r2SCAN+rVV10 predicts that C13H15Cl4N3O2Sn (#2) has an avg. Bader vol. (N) of 12.6 Å^3, an avg. Bader vol. (H) of 5.8 Å^3, an avg. Bader vol. (Sn) of 11.9 Å^3, an avg. Bader vol. (C) of 9.6 Å^3, an avg. Bader vol. (O) of 16.8 Å^3 and an avg. Bader vol. (Cl) of 33.5 Å^3.
DFT-r2SCAN predicts that gamma-Au5Zn8 (I-43m) has an avg. Bader vol. (Au) of 20.0 Å^3 and an avg. Bader vol. (Zn) of 12.7 Å^3.
DFT-r2SCAN predicts that Ba2MgAg7 (P-4m2) has an avg. Bader vol. (Ba) of 28.3 Å^3, an avg. Bader vol. (Mg) of 10.1 Å^3 and an avg. Bader vol. (Ag) of 26.5 Å^3.
DFT-r2SCAN gives ZrPdAgIn (F-43m) an avg. Bader vol. (Zr) of 14.5 Å^3, an avg. Bader vol. (Pd) of 21.2 Å^3, an avg. Bader vol. (Ag) of 19.5 Å^3 and an avg. Bader vol. (In) of 18.7 Å^3.
DFT-r2SCAN gives MgMnPd14 (#123) an avg. Bader vol. (Mg) of 5.2 Å^3, an avg. Bader vol. (Mn) of 10.7 Å^3 and an avg. Bader vol. (Pd) of 16.0 Å^3.
DFT-r2SCAN gives La7Rh5 (#12) an avg. Bader vol. (La) of 25.3 Å^3 and an avg. Bader vol. (Rh) of 31.1 Å^3.
r2SCAN+rVV10 gives Ba2BiUSe6 (#14) an avg. Bader vol. (Ba) of 27.9 Å^3, an avg. Bader vol. (Bi) of 22.9 Å^3, an avg. Bader vol. (U) of 19.6 Å^3 and an avg. Bader vol. (Se) of 35.6 Å^3.
r2SCAN+rVV10 gives LiCl2 (#2) an avg. Bader vol. (Li) of 3.6 Å^3 and an avg. Bader vol. (Cl) of 29.3 Å^3.
DFT-r2SCAN gives HoCuGe (#186) an avg. Bader vol. (Ho) of 16.0 Å^3, an avg. Bader vol. (Cu) of 16.3 Å^3 and an avg. Bader vol. (Ge) of 23.0 Å^3.
DFT-r2SCAN gives NbCoRu (P63/mmc) an avg. Bader vol. (Nb) of 12.3 Å^3, an avg. Bader vol. (Co) of 12.3 Å^3 and an avg. Bader vol. (Ru) of 16.4 Å^3.
DFT-r2SCAN predicts that MgGa5 (#12) has an avg. Bader vol. (Mg) of 6.5 Å^3 and an avg. Bader vol. (Ga) of 20.5 Å^3.
DFT-r2SCAN predicts that Zr2Mn3Ge (#194) has an avg. Bader vol. (Zr) of 16.2 Å^3, an avg. Bader vol. (Mn) of 15.9 Å^3 and an avg. Bader vol. (Ge) of 20.6 Å^3.
DFT-r2SCAN predicts that ScNiIrGa (I-4m2) has an avg. Bader vol. (Sc) of 9.3 Å^3, an avg. Bader vol. (Ni) of 13.6 Å^3, an avg. Bader vol. (Ir) of 21.8 Å^3 and an avg. Bader vol. (Ga) of 13.0 Å^3.
DFT-r2SCAN predicts that YInSn2 (I4/mmm) has an avg. Bader vol. (Y) of 17.3 Å^3, an avg. Bader vol. (In) of 25.9 Å^3 and an avg. Bader vol. (Sn) of 29.2 Å^3.
DFT-r2SCAN predicts that Y2Co2In (#15) has an avg. Bader vol. (Y) of 16.7 Å^3, an avg. Bader vol. (Co) of 21.0 Å^3 and an avg. Bader vol. (In) of 26.7 Å^3.
r2SCAN+rVV10 gives Rb2Sc2USe6 (#12) an avg. Bader vol. (Rb) of 28.9 Å^3, an avg. Bader vol. (Sc) of 10.9 Å^3, an avg. Bader vol. (U) of 20.6 Å^3 and an avg. Bader vol. (Se) of 37.0 Å^3.
DFT-r2SCAN predicts that K2HgO2 (I4/mmm) has an avg. Bader vol. (K) of 20.0 Å^3, an avg. Bader vol. (Hg) of 30.7 Å^3 and an avg. Bader vol. (O) of 17.7 Å^3.
DFT-r2SCAN predicts that Rb2NpIr3O12 (#166) has an avg. Bader vol. (Rb) of 28.7 Å^3, an avg. Bader vol. (Np) of 14.1 Å^3, an avg. Bader vol. (Ir) of 10.9 Å^3 and an avg. Bader vol. (O) of 14.0 Å^3.
DFT-r2SCAN predicts that CaMg2Al2 (#139) has an avg. Bader vol. (Ca) of 16.2 Å^3, an avg. Bader vol. (Mg) of 9.0 Å^3 and an avg. Bader vol. (Al) of 43.2 Å^3.
DFT-r2SCAN predicts that Zn4Ga (#12) has an avg. Bader vol. (Zn) of 14.9 Å^3 and an avg. Bader vol. (Ga) of 17.1 Å^3.
r2SCAN+rVV10 predicts that Ba4RhO (#10) has an avg. Bader vol. (Ba) of 42.5 Å^3, an avg. Bader vol. (Rh) of 39.8 Å^3 and an avg. Bader vol. (O) of 17.7 Å^3.
DFT-r2SCAN predicts that Ag3In4 (P6/mmm) has an avg. Bader vol. (Ag) of 19.7 Å^3 and an avg. Bader vol. (In) of 23.2 Å^3.
r2SCAN+rVV10 gives Ba5Ga2Se8 (#64) an avg. Bader vol. (Ba) of 27.1 Å^3, an avg. Bader vol. (Ga) of 13.9 Å^3 and an avg. Bader vol. (Se) of 35.6 Å^3.
DFT-r2SCAN gives RhPd3Ge2 (#26) an avg. Bader vol. (Pd) of 15.6 Å^3, an avg. Bader vol. (Rh) of 16.3 Å^3 and an avg. Bader vol. (Ge) of 12.6 Å^3.